{"compound": "VBO4", "space_group": "P-1", "method": "r²SCAN", "V 3d orbital occupancy per atom": 2.9, "DOS-weighted average of E − E_VBM over occupied V 3d states [eV]": -3.50, "B 2p orbital occupancy per atom": 0.9, "DOS-weighted average of E − E_VBM over occupied B 2p states [eV]": -5.26, "O 2p orbital occupancy per atom": 4.8, "DOS-weighted average of E − E_VBM over occupied O 2p states [eV]": -2.71}
{"compound": "ordered In0.5Ga0.5Se0.75Te0.25", "space_group": "Cm", "system": "+1% biaxial strain in the (100) plane", "method": "rVV10", "strain energy E_s [meV/atom]": 1.381, "average in-plane stress (tensile positive) [GPa]": 0.739}
{"compound": "dhcp FeH", "space_group": "P63/mmc", "method": "r²SCAN", "remark": "elastically unstable", "elastic modulus c11 [GPa]": 188, "elastic modulus c12 [GPa]": 226, "elastic modulus c13 [GPa]": 97.8, "elastic modulus c33 [GPa]": 212, "elastic modulus c44 [GPa]": 36.9}
{"compound": "Sr4Ta3O10", "space_group": "I4/mmm", "method": "r²SCAN", "plasma energy [eV]": 3.73, "RMS Fermi velocity [×10⁵ m/s]": 5.72, "ρ_0 × λ [×10⁻¹⁶ Ω m²]": 21.1, "minimum plasma energy ħω_p [eV]": 1.75, "largest principal plasma frequency [eV]": 4.40, "resistivity × MFP along the best axis [×10⁻¹⁶ Ω m²]": 16.1}
{"compound": "C10H8N2O4S", "space_group": "P-1", "method": "HSE", "calculated E_g (direct) [eV]": 3.18, "calculated electronic band gap E_g with SOC included [eV]": 3.15}
{"compound": "RuIn2", "space_group": "P4/mmm", "method": "r²SCAN", "density of states N(E) averaged over approximately E_F ± 0.4 eV [states/eV per atom]": 0.454}
{"compound": "CaLa4Zn5", "space_group": "P4/mmm", "method": "r²SCAN", "d ln μ/d ln V of the magnetic moment μ": 2.82, "bulk modulus (K) [GPa]": 45.2}
{"compound": "LuCuNO", "space_group": "P4/mmm", "method": "r²SCAN", "lowest optical-branch frequency at the BZ center (negative for an imaginary mode) [cm⁻¹]": 43.87}
{"compound": "MgO", "space_group": "R3m", "system": "on the lattice of ZnO", "method": "PET-OMAD-S (machine-learned potential)", "lowest optical-branch frequency at the BZ center (negative for an imaginary mode) [cm⁻¹]": 111.0}
{"compound": "Bi2CuScS5", "space_group": "Cmc21", "method": "r2SCAN+SOC", "remark": "The undoped crystal's own electrons and holes change the coefficient by 10 μV/K or more up to 10¹⁸ per cm³ at 600 K and up to 10¹⁹ at 900 K, and the second set's often at heavier doping and lower temperature too. Those values, of which some even have their sign reversed, hang on the gap, and on giving electrons and holes the same relaxation time. r2SCAN usually makes a gap too narrow", "thermopower S (undoped, T = 600 K) [μV/K]": -192, "thermopower S (undoped, T = 900 K) [μV/K]": -145}
{"compound": "Cu4Hg2SiGeS8", "space_group": "Pm", "method": "HSE", "density ρ [g/cm^3]": 5.287, "average nearest-neighbor distance ⟨d_NN⟩ [Å]": 2.266, "a-axis lattice constant [Å]": 6.315, "unit-cell edge length b [Å]": 7.681, "lattice parameter c [Å]": 6.557, "lattice parameter β (conventional cell) [degrees]": 90.06}
{"compound": "ScIn3O6", "space_group": "P2/c", "method": "r²SCAN", "density ρ [g/cm^3]": 6.29, "ΔE vs. competing phases [meV/atom]": 14, "energy of cohesion [eV per atom]": 5.17}
{"compound": "KHg(CN)2I", "space_group": "Cmcm", "method": "r2SCAN+rVV10", "K 3p orbital occupancy per atom": 6.0, "DOS-weighted average of E − E_VBM over occupied K 3p states [eV]": -12.62, "Hg 5d orbital occupancy per atom": 9.8, "DOS-weighted average of E − E_VBM over occupied Hg 5d states [eV]": -6.80, "C 2p orbital occupancy per atom": 2.7, "DOS-weighted average of E − E_VBM over occupied C 2p states [eV]": -4.33}
{"compound": "ThPtIn(0001) slab", "space_group": "P-62m", "system": "top layer Th3Pt, then Pt2In3 and, on the other side, top layer Pt2In3, then Th3Pt", "method": "r²SCAN", "surface energy averaged over both terminations [J/m2]": 1.59, "average of the principal surface stresses (mean of both faces, tension positive) [N/m]": 1.7}
{"compound": "Ca4MgTe4S", "space_group": "Immm", "method": "DFT-LDA", "remark": "doubtful", "electron band mass [m0]": 0.34}
{"compound": "Im-3m Li(100) on P6322 CaTa4O11(11-22)", "method": "r2SCAN+rVV10", "remark": "this method failed a lab check: work of separation", "interface separation energy [J/m2]": 1.55}